First-principles data

tantalum rhodium phosphide (TaRhP) in Pnma by r2SCAN meta-GGA -> photon-energy span of the hyperbolic band 0.00 eV, CIELAB chroma C*ab 3, L* 77, a* value 1, CIELAB yellow-blue coordinate b* 2, lowest plasma energy ħω_p over all polarisations 3.07 eV
Li-Pd-Zn-In compound LiPd6ZnIn4 in P-3m1 by r2SCAN meta-GGA -> photon-energy span of the hyperbolic band 0.00 eV, CIELAB chroma C*ab 27, L* 79, a* value 12, CIELAB yellow-blue coordinate b* 24, lowest plasma energy ħω_p over all polarisations 7.04 eV